Simulation summary

| formula | symmetry | theory | result |
|---|---|---|---|
| cubic CrVCoSi | #216 | r²SCAN | volume of the conventional unit cell (Z = 4) 179.7 Å³ |
| monoclinic Fe3SnSi | #8 | r²SCAN | volume of the conventional unit cell 2576 Å³; number of formula units Z 32 |
| hexagonal ThCoAsH2 | #187 | r2SCAN+rVV10 | volume of the conventional unit cell 62.25 Å³; number of atoms in the cell 5 |
| monoclinic BaAgCuCl5 | #15 | r2SCAN+U+rVV10 | volume of the conventional unit cell (Z = 4) 825.6 Å³; volume per atom 25.80 Å³ |
| AlInF4 | C2/c | HSE03+SOC | volume of the conventional unit cell 333.9 Å³; number of formula units Z 4; volume per atom 13.91 Å³ |
| hexagonal PtMo2Se4Te2 | #187 | rev-vdW-DF2 | volume of the conventional unit cell 203.9 Å³; number of atoms in the cell 9 |
| hexagonal YPdTl | #189 | r²SCAN | volume of the conventional unit cell 199.3 Å³; number of formula units Z 3; volume per atom 22.14 Å³ |
| Ra2ZnWO6 | P63mc | r²SCAN | volume of the conventional unit cell (Z = 2) 292.6 Å³ |
| Ba2BiSbO6 | C2/m | r²SCAN | volume of the conventional unit cell 315.0 Å³; number of atoms in the cell 20 |
| SnWS2Se2 | P-3m1 | r2SCAN+rVV10 | volume of the conventional unit cell (6 atoms) 131.6 Å³ |
| rhombohedral PbMg4SSe4 | #160 | PBEsol | volume of the conventional unit cell (hexagonal axes) 636.5 Å³; number of atoms in the cell 30 |
| D022 VAl3 | - | LDA | volume of the conventional unit cell (Z = 2) 112.5 Å³ |
| trigonal AlB2P3 | #156 | PBEsol | volume of the conventional unit cell 85.24 Å³; number of formula units Z 1; volume per atom 14.21 Å³ |
| trigonal CaSn2Ge2 | #164 | PBE+D3(BJ) | volume of the conventional unit cell 128.1 Å³; number of atoms in the cell 5 |
| triclinic ZnAgGaSe2S | #1 | PBEsol | volume of the conventional unit cell 270.1 Å³; number of atoms in the cell 12 |
| orthorhombic Na2Mn3S4 | #21 | r²SCAN | volume of the conventional unit cell (Z = 4) 857.9 Å³ |